Calculated properties

[r²SCAN] VPd₆Ga (No. 123): average V Bader charge = 1.31 e, average Pd Bader charge = -0.33 e, average Ga Bader charge = 0.67 e
[r²SCAN] Ca₂YRh₉ (No. 166): average Ca Bader charge = 1.35 e, average Y Bader charge = 1.84 e, average Rh Bader charge = -0.50 e
[r²SCAN] K2Ca2(SO4)3 (P213): average K Bader charge = 0.91 e, average Ca Bader charge = 1.69 e, average S Bader charge = 4.10 e, average O Bader charge = -1.46 e
[r²SCAN] VCrFeGe (No. 216): average V Bader charge = 0.83 e, average Cr Bader charge = 0.23 e, average Fe Bader charge = -0.46 e, average Ge Bader charge = -0.60 e
[r²SCAN] YPb2 (Cmcm): average Y Bader charge = 1.54 e, average Pb Bader charge = -0.77 e
[r²SCAN] Sr₂AuGa₂ (No. 12): average Sr Bader charge = 1.36 e, average Au Bader charge = -1.27 e, average Ga Bader charge = -0.72 e
[r2SCAN+rVV10] Sn₄TeSe₃ (No. 6): average Sn Bader charge = 0.81 e, average Te Bader charge = -0.66 e, average Se Bader charge = -0.87 e
[r2SCAN+rVV10] BaUHfS₆ (No. 163): average Ba Bader charge = 1.58 e, average U Bader charge = 2.20 e, average Hf Bader charge = 2.24 e, average S Bader charge = -1.01 e
[r²SCAN] ScHfNiRu (No. 216): average Sc Bader charge = 1.52 e, average Hf Bader charge = 1.45 e, average Ni Bader charge = -1.10 e, average Ru Bader charge = -1.88 e
[r²SCAN] Pd₄Cu₃Bi (No. 123): average Pd Bader charge = -0.30 e, average Cu Bader charge = 0.22 e, average Bi Bader charge = 0.54 e
[r2SCAN+rVV10] Rb₃Sc₂Cl₉ (No. 167): average Rb Bader charge = 0.89 e, average Sc Bader charge = 1.99 e, average Cl Bader charge = -0.74 e
[r²SCAN] NaCaAsO₄ (No. 62): average Na Bader charge = 0.88 e, average Ca Bader charge = 1.64 e, average As Bader charge = 2.78 e, average O Bader charge = -1.33 e